Calculated properties

crystal; symmetry; case; method; lowest optical-branch frequency at the BZ center (negative for an imaginary mode) [cm⁻¹]
Pt6AuBi; Fm-3m, No. 225; -; DFT (PBEsol); 55.28
AgIn3P2Te2; P-4m2; -; DFT (r2SCAN); 25.08
HfTi2SiC4; P3m1; +0.8% biaxial strain in the (0001) plane; r²SCAN+D3(BJ)-ATM; 80.67
Cu2In3Bi; Fmm2, No. 42; -; hybrid DFT (HSE06); 62.08